First-principles data

[r²SCAN+rVV10] bismuth sulfide bromide in Pnma, no. 62: calculated Kane energy EP of the lowest direct interband transition = 0.82 eV, calculated energy of the absorption threshold above the fundamental gap = 0.15 eV
[r²SCAN+rVV10] Hf2SeS3 in R-3m, no. 166: calculated Kane energy EP of the lowest direct interband transition = 0.12 eV, calculated energy of the absorption threshold above the fundamental gap = 0.58 eV
[r²SCAN+rVV10] potassium gold telluride (KAuTe2) in P4/mbm, no. 127, gap: HSE06, wavelength: 589, thickness: 500: calculated Kane energy EP of the lowest direct interband transition = 0.04 eV
[r2SCAN] Ca2PBr in R-3m: calculated Kane energy EP of the lowest direct interband transition = 1.02 eV, calculated energy of the absorption threshold above the fundamental gap = 0.29 eV
[r²SCAN+rVV10] AlSb in F-43m, gap: HSE06, wavelength: 589, thickness: 500: calculated Kane energy EP of the lowest direct interband transition = 17.72 eV
[r²SCAN+rVV10] AsTeI in P3m1, no. 156, gap: HSE06, wavelength: 589, thickness: 500: calculated Kane energy EP of the lowest direct interband transition = 2.21 eV
[r2SCAN] rutile (titania): calculated Kane energy EP of the lowest direct interband transition = 0.00 eV
[r2SCAN] indium tin fluoride (InSn2F5) in P-1, no. 2, gap: G0W0, wavelength: 589, thickness: 500: calculated Kane energy EP of the lowest direct interband transition = 1.90 eV
[r2SCAN] scheelite-type thorium orthogermanate: calculated Kane energy EP of the lowest direct interband transition = 1.42 eV
[r²SCAN+rVV10] sulvanite-type copper tantalum telluride, gap: HSE06, wavelength: 1550, thickness: 500: calculated Kane energy EP of the lowest direct interband transition = 0.00 eV
[r²SCAN+rVV10] Cd2WS4Cl2 in C222, no. 21: calculated Kane energy EP of the lowest direct interband transition = 0.02 eV
[r2SCAN] chalcopyrite BeSnAs2, gap: HSE06, wavelength: 1550, thickness: 500: calculated Kane energy EP of the lowest direct interband transition = 0.00 eV